First-principles data

With rev-vdW-DF2, we obtain for GePb$_{2}$C$_{3}$ in P3m1 a volume of the unit cell (Z = 1) of 94.39 Å³. Calculations on lanthanum rhodium telluride (La$_{5}$RhTe$_{4}$) in I4/mmm with r2SCAN+rVV10 yield a unit cell volume of 650.2 Å³ and a number of formula units Z of 2. Calculations on Pt$_{6}$FeNi$_{7}$ intermetallic in P4/mmm with PBE yield a cell volume V (14 atoms) of 183.7 Å³. Calculations on monoclinic Na$_{4}$P$_{4}$O$_{12}$·4H$_{2}$O in P2$_{1}$/c with r2SCAN yield a cell volume of 726.4 Å³ and a number of formula units Z of 2. With PBEsol, we obtain for lead zirconium titanium oxide (Pb$_{2}$ZrTiO$_{6}$) in P4mm a volume of the conventional unit cell of 135.4 Å³ and a number of atoms in the cell of 10. Calculations on LiCdPSe4 in I-4 with r2SCAN yield a unit-cell volume of 380.9 Å³ and a number of formula units Z of 2. Calculations on barium strontium tin oxide (Ba$_{2}$SrSn$_{3}$O$_{9}$) in P-3m1 with PBE yield a unit cell volume of 216.5 Å³ and a number of atoms in the cell of 15. With r2SCAN, we obtain for Ba$_{5}$SrCa$_{2}$ intermetallic in Pmc2$_{1}$ a unit cell volume (16 atoms) of 938.7 Å³ and a volume per atom of 58.67 Å³. Calculations on gadolinium iron oxide (GdFe$_{3}$O$_{6}$) in Pnma with r2SCAN yield a cell volume (80 atoms) of 881.6 Å³ and a volume per atom of 11.02 Å³. With r2SCAN, we obtain for Pd$_{2}$AgAl$_{3}$ intermetallic in P4/mmm a conventional cell volume (6 atoms) of 88.86 Å³ and a volume per atom of 14.81 Å³. With MACE-MPA-0 (machine-learned potential), we obtain for Co4PdNi in Cm a volume of the conventional unit cell of 141.9 Å³ and a number of atoms in the cell of 12. Calculations on GaB$_{2}$N$_{2}$P in Cm with LDA yield a unit cell volume (12 atoms) of 155.8 Å³. Calculations on AsNbO$_{4}$ in Cmmm with PBEsol yield a unit-cell volume (Z = 2) of 142.4 Å³. With r2SCAN, we obtain for lutetium iridium beryllium boride (LuIr$_{2}$BeB) in Cmcm a unit cell volume of 277.0 Å³ and a number of atoms in the cell of 20. Calculations on europium cobalt germanide (EuCo$_{2}$Ge$_{2}$) in I4/mmm with MACE-MPA-0 (machine-learned potential) yield a unit cell volume of 169.6 Å³, a number of atoms in the cell of 10 and a volume per atom of 16.96 Å³. With HISS, we obtain for Ga$_{2}$Na$_{2}$SSe$_{3}$ in C2 a unit cell volume of 405.5 Å³ and a number of formula units Z of 2. Calculations on Mg$_{2}$In$_{12}$Sn$_{5}$ intermetallic in C2/m with r2SCAN yield a cell volume of 1026 Å³ and a number of atoms in the cell of 38. With r2SCAN-L, we obtain for Pd$_{2}$Ag$_{2}$Ga intermetallic in Fmmm a unit cell volume (20 atoms) of 319.5 Å³ and a volume per atom of 15.97 Å³. With PBEsol, we obtain for CoIrPAs in Pmm2 a cell volume V (8 atoms) of 112.3 Å³. Calculations on CaPd$_{15}$Bi$_{4}$ intermetallic in P4/mmm with r2SCAN yield a unit cell volume (Z = 1) of 344.0 Å³ and a volume per atom of 17.20 Å³. With LDA, we obtain for scandium aluminum indium nitride (Sc$_{2}$AlIn$_{3}$N$_{6}$) in C2/m a cell volume V of 268.1 Å³ and a number of formula units Z of 2. With HSE06, we obtain for Y$_{2}$Ir$_{2}$Cu intermetallic in Immm a unit-cell volume (Z = 2) of 195.3 Å³. Calculations on MgS in P63mc with MACE-MPA-0+D3(BJ) (machine-learned potential) yield a unit cell volume of 358.2 Å³ and a number of atoms in the cell of 16. With r2SCAN0, we obtain for gallium tin sulfide (Ga$_{2}$Sn$_{2}$S$_{5}$) in Pna2$_{1}$ a unit cell volume of 868.0 Å³, a number of formula units Z of 4 and a volume per atom of 24.11 Å³.